| Crystal | Symmetry | Functional | Remark | Result |
|---|---|---|---|---|
| NbNiSn | F4̄3m | OFR2 | - | unit-cell volume (12 atoms) 210.0 Å³ |
| LiMgH₃ | R3c | SevenNet-0+D3(BJ) (machine-learned potential) | - | unit cell volume (hexagonal axes) 267.4 Å³; number of atoms in the cell 30 |
| Cd₅HgS₅Se | Cm | DFT (PBEsol) | - | volume of the unit cell 611.6 Å³; number of formula units Z 2; volume per atom 25.48 Å³ |
| CsIBr₂ | P6₃/mmc | WC | - | unit cell volume 465.6 Å³; number of formula units Z 2 |
| Li₂GeO₃ | Cmc2₁ | DFT-LDA | - | conventional cell volume 242.2 Å³; number of formula units Z 4 |
| B2OS2 | P-3m1 | rev-vdW-DF2 | - | volume of the unit cell 64.60 Å³; number of atoms in the cell 5 |
| CaZnGe | P6₃/mmc | DFT (PBEsol) | - | unit cell volume (Z = 2) 125.8 Å³ |
| RbSr₂GdSn₁₂O₁₆ | P3 | r2SCAN meta-GGA | - | cell volume V (Z = 1) 604.5 Å³ |
| B2 PdAl | Pm-3m | MS-PBEl | - | cell volume V 28.47 Å³; number of formula units Z 1 |
| C14 ZrCr₂ | P6₃/mmc | DFT (PBEsol) | - | unit cell volume 175.3 Å³; number of formula units Z 4; volume per atom 14.61 Å³ |
| RuPd₇Pt | Imm2 | r2SCAN meta-GGA | doubtful: the cells may be in different spin or electronic states, so their differences needn't come from the stated change | conventional cell volume (Z = 2) 270.8 Å³; volume per atom 15.05 Å³ |
| PtCo₄Pd | P2/m | r2SCAN+rVV10 | - | unit cell volume 73.91 Å³; number of formula units Z 1; volume per atom 12.32 Å³ |
| rock-salt LiCl | Fm3̄m | DFT (PBEsol) | - | volume of the unit cell 129.9 Å³; number of formula units Z 4 |
| SnIr3Te5 | P2/m | r2SCAN meta-GGA | - | unit-cell volume 427.5 Å³; number of formula units Z 2 |
| strontianite (SrCO₃) | - | BEEF-vdW | - | unit-cell volume 274.2 Å³; number of formula units Z 4; volume per atom 13.71 Å³ |
| Sn₃ReSe₈ | Cm | rev-vdW-DF2 | - | cell volume V 602.6 Å³; number of formula units Z 2 |
| LaMo₂Si₂C | P4/mmm | DFT (PBEsol) | - | volume of the unit cell (Z = 1) 95.94 Å³; volume per atom 15.99 Å³ |
| ordered PbZr₀.₅Ti₀.₅O₃ | Pmm2 | SevenNet-0 (machine-learned potential) | - | unit-cell volume (10 atoms) 140.7 Å³ |
| CaPt₅ | P6/mmm | DFT (PBEsol) | - | conventional cell volume (Z = 1) 106.9 Å³ |
| Sr₂PdPtH₈ | C2/m | DFT (PBEsol) | - | unit cell volume (Z = 2) 283.9 Å³ |
| TiSi₄C₅ | I4̄m2 | GFN1-xTB (tight binding) | - | unit cell volume 226.0 Å³; number of formula units Z 2 |
| SiGe | Cm | DFT (PBE) | - | cell volume 265.0 Å³; number of atoms in the cell 12 |
| MgBeSe₂ | Pna2₁ | r2SCAN+rVV10 | - | unit cell volume 338.9 Å³; number of formula units Z 4 |
| melilite-type Sm₂Be₂GeO₇ | - | r2SCAN+rVV10 | - | unit-cell volume (Z = 2) 270.7 Å³; volume per atom 11.28 Å³ |